First-principles data

PBE gives bcc Hf (remark: doubtful: it includes the strain energy of another functional's geometry) an energy relative to the hcp structure of 181.0 meV/atom.